Zr₂SrPbO₆ [Pmm2]; MACE-MPA-0+D3(BJ) (machine-learned potential); volume of the unit cell 147.7 Å³; number of atoms in the cell 10
Al₃Ni₂Co [P4/mmm]; PET-OMAD-S (machine-learned potential); volume of the unit cell 69.47 Å³; number of formula units Z 1; volume per atom 11.58 Å³
Al₂InSb₃ [P3m1]; PET-MAD-S 1.6 (machine-learned potential); volume of the unit cell 187.5 Å³; number of atoms in the cell 6; volume per atom 31.25 Å³
MoV₅Si₂ [P-4m2]; mBEEF; volume of the unit cell 103.7 Å³; number of formula units Z 1
Sn₂AgRhLa [P4/nmm]; r²SCAN; volume of the unit cell 231.8 Å³; number of formula units Z 2; volume per atom 23.18 Å³
ScLa₂N₃ [P3]; r²SCAN; volume of the unit cell (Z = 12) 1186 Å³
AgNbSe3 [Cmcm]; PET-OMAD-S (machine-learned potential); volume of the unit cell 410.8 Å³; number of formula units Z 4; volume per atom 20.54 Å³
IrAl₂O₆ [P4₂/mnm]; r²SCAN; volume of the unit cell 170.5 Å³; number of formula units Z 2
Cd3Se2Te [Fdd2]; GGA-PBEsol; volume of the unit cell 2881 Å³; number of formula units Z 16; volume per atom 30.01 Å³
Sn₃PbCs₈Te₁₂ [P1]; HSE06+D3; volume of the unit cell (24 atoms) 1044 Å³; volume per atom 43.51 Å³
NaAcS2 [R-3m]; r²SCAN; volume of the unit cell (hexagonal axes, 12 atoms) 329.8 Å³; volume per atom 27.48 Å³
Cr5O12 [Pbcn]; r2SCAN+U; volume of the unit cell 960.8 Å³; number of atoms in the cell 68
In₂CaSiO₆ [Cc]; r²SCAN; volume of the unit cell (Z = 4) 522.9 Å³
Zn₄BaSi₃ [P4/mmm]; r2SCAN+SOC; volume of the unit cell (8 atoms) 151.3 Å³
WPbCu₆Se₈ [F-43m]; GGA-PBEsol; volume of the unit cell (64 atoms) 1434 Å³
fcc La [Fm-3m]; r²SCAN; volume of the unit cell 148.2 Å³; number of atoms in the cell 4